1. orthorhombic Rh-Ni-Pd compound RhNiPd4 (No. 38): PBEsol+DMFT maximum PM-phase persistent d-shell moment 0.780 μ_B, largest equal-time local magnetic moment of any d shell 1.334 μ_B
2. monoclinic Ga2Ti7O6 (gallium titanium oxide) (No. 12): r2SCAN meta-GGA average atomic basin volume of gallium from Bader analysis 20.9 Å^3, average atomic basin volume of titanium from Bader analysis 9.7 Å^3, average atomic basin volume of oxygen from Bader analysis 11.3 Å^3
3. SrPdGaSi2 (I-4m2): r2SCAN meta-GGA (remark: metallic, and in good metals electrons carry most of the heat) B/G ratio 2.11, longitudinal acoustic velocity 5.09 km/s, speed of sound (transverse waves) 2.74 km/s, average sound velocity 3.06 km/s, T_D 344 K, minimum lattice thermal conductivity 0.84 W m-1 K-1
4. α-Na3Sc2(PO4)3: r2SCAN meta-GGA hull distance 0.0 meV atom⁻¹, cohesive energy 5.66 eV atom⁻¹, volumetric mass density 2.82 g/cm3; vs experiment: Na3Sc2(PO4)3 (monoclinic): density = 2.81 g/cm³